r²SCANh predicts that Ba2Co2O5 (P21) has a magnetic moment of 0.00 μB per formula unit.